According to DFT-HSE06, ordered Mg₁.₇₅Zn₀.₂₅Si (#215) has a lowest optical phonon at the zone centre (negative if imaginary) of 100.9 cm⁻¹.

At the DFT (LDA) level, ordered CdS₀.₂₅Se₀.₂₅Te₀.₅ (#160) shows a lowest optical phonon at the zone centre (negative if imaginary) of 23.02 cm⁻¹.